DFT results

- tetragonal VHf₄N₄ (space group I4/m): r2SCAN density ρ 12.34 g/cm³, energy above the lowest-energy combination of other phases 114 meV atom⁻¹, E_coh 7.10 eV per atom, DOS at the Fermi level 0.30 per eV per atom
- rhombohedral Bi₃YO₆ (space group R-3): r2SCAN V/N 17.3 Å3/atom
- monoclinic WBaNF₅ (space group Cm): HSE06 (remark: without LO-TO splitting) highest-frequency Γ mode without LO–TO splitting 1127 cm⁻¹
- La3Sb2Se (space group Immm): r²SCAN+rVV10 shear modulus of elasticity 35.3 GPa, elastic modulus 89.1 GPa, Poisson's ratio 0.26, density ρ 6.28 g/cm³, bulk modulus B 62.3 GPa, universal anisotropic index 1.7
- hexagonal Pt₂Ge(10-10) with a cubic AuZn(110) overlayer: r²SCAN+rVV10 ideal work of separation (W_sep) 2.76 J m-2, smallest cross-interface atomic separation 2.51 angstrom, Φ(AuZn) − Φ(Pt₂Ge) -0.276 eV
- tetragonal AlWFe₂ (space group P4/mmm): r2SCAN minimum Fe–Al interatomic distance 2.59 angstrom, minimum Fe–W interatomic distance 2.59 angstrom
- monoclinic Sc₃O₃N (space group P2₁/m): r²SCAN with spin–orbit coupling r2SCAN E_g w/ SOC 1.59 eV
- ZnTiSb2O6 (space group P1): r2SCAN NLO coefficient d_powder 7.29 pm/V, max. d_SHG (all polarizations parallel) 12.4 pm/V, nonlinear optical Miller delta δ_M 0.115 pm/V
- cubic Sn₃As₄ (space group P-43m), electron transport: HSE06 with spin–orbit coupling S (900 K, doping 1e+18 cm⁻³) -585 uV/K, S (900 K, doping 1e+19 cm⁻³) -413 uV/K, S (900 K, doping 1e+20 cm⁻³) -230 uV/K, S (900 K, doping 1e+21 cm⁻³) -97 uV/K
- rhombohedral Al₂Co₄MnCr (space group R-3m): HSE12 electronic density of states near the Fermi level (within about 0.2 eV) 0.434 states/eV per atom, spin polarization P close to the Fermi level -45.77 %, largest on-site spin moment 3.654 μ_B
- orthorhombic AlGaN₂(010) [wurtzite (10-10)] with an orthorhombic Al₄CO₄(110) overlayer: r²SCAN+rVV10 ideal work of separation (W_sep) 1.25 J m-2, smallest cross-interface atomic separation 1.89 angstrom, interface dipole (ID) 1.23 eV
- Lu2O3 (space group Ia-3), Cl on O's site: r²SCAN with HSE06 band edges no. of unpaired e⁻ (charge +1) 0.00, no. of unpaired e⁻ (charge 0) 1, no. of unpaired e⁻ (charge -1) 0.00
- triclinic TiCs₂Te₂Se (space group P-1): r²SCAN with spin–orbit coupling VB spin splitting 0.00 meV, VB spin-splitting coefficient α 0.00 eV Å, spin splitting Δ_CB 0.00 meV, coefficient α of the linear-in-k spin splitting in the conduction band 0.00 eV Å
- Li2ZnSn2 (space group I41/amd): r2SCAN density of states at the Fermi level with spin-orbit coupling 0.09 per eV per atom
- tetragonal ZrRb₂Cl₄Br₂ (space group I4/mmm): AM05 (remark: doubtful: it includes the strain energy of another functional's geometry) ΔH_f -1.83 eV per atom
- tetragonal Mn₂Si (space group I4/mmm): r2SCAN principal EFG component V_zz at the Mn site 2.41 ×10²¹ V/m², EFG asymmetry parameter η at the Mn site 0.00, Mn NQCC (absolute value) 19.3 MHz, highest Mn NQR frequency 5.78 MHz, principal EFG component V_zz at the Si site -3.44 ×10²¹ V/m², EFG asymmetry parameter η at the Si site 0.00